First-principles data

| compound | space group | system | experiment | theory | remark | result |
|---|---|---|---|---|---|---|
| CdCsInTe3 | C2/c, no. 15 | - | - | BLYP | - | formation energy -0.74 eV per atom |
| Ba2Au3Ga | Pmm2 | - | - | r2SCAN | - | volume 28.2 Å³ per atom |
| FLiOSr | Pnma, no. 62 | (1 0 0) face | - | r2SCAN | - | surface energy 0.68 J/m² |
| Cd2SeTe | R3m | - | - | PET-MAD-S 1.6 (machine-learned potential) | - | lowest optical phonon at the zone centre (negative if imaginary) 23.57 cm⁻¹ |
| beta-Ga2Se3 | Cc, no. 9 | - | Ga2Se3 (defect zinc blende, F-43m): thermal conductivity = 0.51 W/(m K) (lattice part); Ga2Se3 (phase not stated): thermal conductivity = 0.005 W/(cm K) (298 K, lattice part) | HSE06 | - | lattice thermal conductivity along a at 300 K by the Boltzmann equation in HSE06 5.56 W/(m K); lattice thermal conductivity along b at 300 K by the Boltzmann equation in HSE06 4.37 W/(m K); lattice thermal conductivity along c at 300 K by the Boltzmann equation in HSE06 6.03 W/(m K); free path beyond which half of the heat is carried at 300 K by the Boltzmann equation in HSE06 85.4 nm; mean lattice thermal conductivity with one isotope of each element at 300 K by the Boltzmann equation in HSE06 5.27 W/(m K); share of the heat-carrying phonons' scattering that is by four-phonon collisions at 300 K by the Boltzmann equation in HSE06 11.0 % |
| Br2H2Hf2SeTe | Pm, no. 6 | - | - | MGGAC | doubtful | mean electron effective mass 0.67 electron masses |
| antiperovskite Sr3SnO | Pm-3m | (110) surface, ending in half a plane of Sr over SrSnO | - | r²SCAN+rVV10 | - | outer atoms move out from slab middle (Sr) -0.39 Å |
| Ti3Ta2Mo3 | Immm | - | - | r2SCAN | - | nearest neighbours (Ti–Mo) 2.60 Å; nearest neighbours (Ta–Mo) 2.63 Å |